DFT results

Ta₂AuAl₃ [P6₃/mmc, hexagonal] by GGA-PBEsol → cell volume 187.3 Å³, number of atoms in the cell 12, volume per atom 15.61 Å³
tin monosulfide (SnS) [Cmce, orthorhombic] by rev-vdW-DF2 → volume of the unit cell 403.0 Å³, number of formula units Z 8
hafnium silicate (HfSiO₄) [Pmma, orthorhombic] by r²SCAN → unit-cell volume (Z = 2) 271.1 Å³, volume per atom 22.59 Å³
Sc₂Ag₂Sn [P4/mbm, tetragonal] by GGA-PBE → cell volume V 210.4 Å³, number of formula units Z 2, volume per atom 21.04 Å³
ScAlO3 [C2/m] by rigid-ion Morse (force field) → unit cell volume (Z = 4) 208.4 Å³, volume per atom 10.42 Å³
PdCu [R3̄m, rhombohedral] by HISS → unit-cell volume (hexagonal axes, Z = 3) 81.05 Å³
Pt₂Pd₇ [P3̄1m, trigonal] by GGA-PBEsol → unit cell volume (9 atoms) 131.7 Å³
half-Heusler yttrium platinum antimonide by LDA → unit cell volume (12 atoms) 271.0 Å³
Au₇Cu [Fmmm, orthorhombic] by HSE06 → cell volume 543.2 Å³, number of atoms in the cell 32, volume per atom 16.97 Å³
NiCo2Cu2Al [Imm2] by PET-OMat-S (machine-learned potential) → cell volume (12 atoms) 140.8 Å³
vacancy-ordered double perovskite Cs2WCl6 [Fm-3m] by revPBE → unit-cell volume 1350 Å³, number of formula units Z 4, volume per atom 37.51 Å³
Ca₅Ga₆O₁₄ [Cmc2₁, orthorhombic] by PBE0 → unit cell volume 1364 Å³, number of atoms in the cell 100
NaF₃ [R3̄m, rhombohedral] by PET-MAD-S 1.6 (machine-learned potential) → cell volume V (hexagonal axes, 12 atoms) 141.2 Å³, volume per atom 11.77 Å³
HfVCo₂ [Fm3̄m, cubic] by r²SCAN → unit cell volume (16 atoms) 224.2 Å³
NaMn₄O₈ [R3̄m, rhombohedral] by PET-OMat-S (machine-learned potential) → unit cell volume (hexagonal axes) 519.1 Å³, number of formula units Z 3
Cs6ZnTl6Ge6 [R-3m] by r²SCAN → volume of the unit cell (hexagonal axes, Z = 3) 2446 Å³
GaAl₃PAs₃ [Amm2, orthorhombic] by GFN1-xTB (tight binding) → unit cell volume 351.5 Å³, number of formula units Z 2
PbGaIO₆ [P312, trigonal] by r²SCAN → volume of the unit cell 125.0 Å³, number of formula units Z 1
silver indium selenide (AgInSe₂) [R3̄m, rhombohedral] by GGA-PBEsol → conventional cell volume (hexagonal axes, 12 atoms) 259.9 Å³, volume per atom 21.66 Å³
SrNbS₂ [R3̄m, rhombohedral] by r²SCAN → cell volume (hexagonal axes, 12 atoms) 265.6 Å³
PbCdTeO6 [P-31c] by r²SCAN → cell volume V (Z = 2) 241.4 Å³
In₁₇GaMo₃O₃₆ [P1, triclinic] by HSE06 → volume of the unit cell 693.7 Å³, number of formula units Z 1, volume per atom 12.17 Å³
Sr₇BeTa₃₂O₈₈ [P1, triclinic] by r²SCAN → volume of the conventional unit cell (128 atoms) 1673 Å³
brannerite cadmium metavanadate by r2SCAN+rVV10 → unit cell volume 210.6 Å³, number of atoms in the cell 18
ordered Sn₀.₂₅Ge₀.₇₅ [P4̄m2, tetragonal] by GGA-PBE → unit cell volume 109.9 Å³, number of atoms in the cell 4
Zr₃N [R3̄c, rhombohedral] by GGA-PBEsol → cell volume (hexagonal axes, Z = 6) 424.0 Å³
CrTi₃ZrN₅ [I4mm, tetragonal] by SevenNet-l3i5 (machine-learned potential) → unit cell volume 204.0 Å³, number of formula units Z 2
β-silicon nitride by non-SCC DFTB (tight binding) → volume of the unit cell (14 atoms) 146.5 Å³
Cu2ZnSnO4 [P-3m1] by SevenNet-l3i5 (machine-learned potential) → unit cell volume (8 atoms) 109.5 Å³
gallium tantalate (GaTaO₄) [Cmmm, orthorhombic] by SevenNet-0 (machine-learned potential) → volume of the unit cell (Z = 2) 134.6 Å³, volume per atom 11.22 Å³
Ca₂LaCu₂GaO₇ [Ima2, orthorhombic] by r²SCAN → unit-cell volume 663.0 Å³, number of formula units Z 4
Sr₃Ta₂HfO₉ [P3̄m1, trigonal] by MACE-MPA-0 (machine-learned potential) → unit cell volume (15 atoms) 204.6 Å³